{"formula": "RuOs", "sg": "P-6m2", "xc": "DFT-r2SCAN", "unit cell volume (2 atoms) [Å³]": 27.50}
{"formula": "ScV₃O₉", "sg": "P2₁", "xc": "r²SCAN+rVV10", "unit cell volume (Z = 2) [Å³]": 265.5}
{"formula": "Pt₂Pb₃", "sg": "P6₃/mmc", "xc": "DFT-r2SCAN", "volume of the conventional unit cell (10 atoms) [Å³]": 242.6}
{"formula": "Na₂CuFeO₄", "sg": "P2/m", "xc": "DFT-HSE06", "volume of the conventional unit cell [Å³]": 82.40, "number of formula units Z": 1}
{"formula": "Cr2NiIn", "sg": "C2/m", "xc": "DFT-r2SCAN", "unit cell volume (Z = 32) [Å³]": 1924, "volume per atom [Å³]": 15.03}
{"formula": "BaMg₂Ag₄Si₂", "sg": "P4/mmm", "xc": "DFT-r2SCAN", "cell volume [Å³]": 180.5, "number of atoms in the cell": 9}
{"formula": "Pb5SSe2Te2", "sg": "I4mm", "xc": "DFT-HSE06", "unit cell volume [Å³]": 629.3, "number of formula units Z": 2}
{"formula": "Y3Ru2Zn4", "sg": "C2/m", "xc": "r²SCAN+SOC", "unit cell volume (Z = 2) [Å³]": 349.4}
{"formula": "Al2O3", "sg": "R-3", "xc": "DFT (LDA)", "unit-cell volume (hexagonal axes) [Å³]": 263.5, "number of atoms in the cell": 30}
{"formula": "Cs2NaScCl6 double perovskite", "sg": "Fm-3m", "xc": "DFT-PBEsol", "conventional cell volume [Å³]": 1131, "number of atoms in the cell": 40, "volume per atom [Å³]": 28.26}
{"formula": "Y₂Fe₃Al₉", "sg": "Cmcm", "xc": "DFT-r2SCAN", "unit cell volume (Z = 4) [Å³]": 908.3, "volume per atom [Å³]": 16.22}
{"formula": "Ti3PtZn2", "sg": "P-3m1", "xc": "DFT-r2SCAN", "unit cell volume (6 atoms) [Å³]": 92.27, "volume per atom [Å³]": 15.38}
{"formula": "Hf₅TaFe₄", "sg": "P4/mmm", "xc": "DFT-PBEsol", "unit cell volume (10 atoms) [Å³]": 157.8, "volume per atom [Å³]": 15.78}
{"formula": "Pd₆GeSi₂", "sg": "P-62m", "xc": "DFT-r2SCAN", "volume of the unit cell (Z = 1) [Å³]": 130.2}
{"formula": "BaThAs₂", "sg": "R-3m", "xc": "r²SCAN+rVV10", "conventional cell volume (hexagonal axes) [Å³]": 379.7, "number of atoms in the cell": 12}
{"formula": "TiOsIn₂", "sg": "F-43m", "xc": "BEEF-vdW", "cell volume (Z = 4) [Å³]": 290.1}
{"formula": "CuMg₁₂BS₁₄", "sg": "P1", "xc": "r²SCANh", "cell volume V [Å³]": 595.8, "number of formula units Z": 1}
{"formula": "ZrSnSe₄", "sg": "Imma", "xc": "DFT-r2SCAN", "cell volume V (24 atoms) [Å³]": 652.1}
{"formula": "quartz (SiO₂)", "sg": "P3₂21", "xc": "AM05", "conventional cell volume (Z = 3) [Å³]": 112.1}
{"formula": "Hf₃Zr₂Ni₂", "sg": "C2/m", "xc": "DFT-r2SCAN", "conventional cell volume (Z = 2) [Å³]": 268.5}
{"formula": "TlCuHg2F8", "sg": "P-1", "xc": "r²SCAN+U", "unit cell volume (12 atoms) [Å³]": 169.2}
{"formula": "W2Mo2S5Se3", "sg": "Cm", "xc": "PBE+D3(BJ)", "volume of the unit cell [Å³]": 439.9, "number of formula units Z": 2}
{"formula": "antifluorite Li2Se", "sg": "Fm-3m", "xc": "HSEsol", "cell volume V (12 atoms) [Å³]": 209.4}
{"formula": "Fe₄ZnGa", "sg": "C2/m", "xc": "DFT-PBEsol", "cell volume [Å³]": 140.5, "number of formula units Z": 2}
{"formula": "Mg₂SSe", "sg": "P3m1", "xc": "PET-OMat-S (machine-learned potential)", "volume of the unit cell (4 atoms) [Å³]": 99.84, "volume per atom [Å³]": 24.96}
{"formula": "NbV3Fe4Sb4", "sg": "P-43m", "xc": "PET-OMAD-S (machine-learned potential)", "conventional cell volume [Å³]": 192.4, "number of atoms in the cell": 12}
{"formula": "Co₇AgCuSn₃", "sg": "Imm2", "xc": "DFT-PBEsol", "unit-cell volume (24 atoms) [Å³]": 317.2}
{"formula": "UFeSn", "sg": "P-62m", "xc": "DFT-r2SCAN", "remark": "doubtful", "cell volume V [Å³]": 181.5, "number of atoms in the cell": 9, "volume per atom [Å³]": 20.17}
{"formula": "CuCl₂", "sg": "Fm-3m", "xc": "r²SCAN+D3(BJ)", "cell volume (Z = 4) [Å³]": 227.2, "volume per atom [Å³]": 18.93}
{"formula": "Pt5Ag4", "sg": "I4/mmm", "xc": "DFT-PBEsol", "unit cell volume (18 atoms) [Å³]": 280.4}
{"formula": "Cu3Au-type PdAu₃", "xc": "DFT-r2SCAN", "conventional cell volume (Z = 1) [Å³]": 67.28, "volume per atom [Å³]": 16.82}
{"formula": "AlInBr₆", "sg": "C2", "xc": "r²SCAN+D3(BJ)", "unit cell volume (16 atoms) [Å³]": 467.3, "volume per atom [Å³]": 29.21}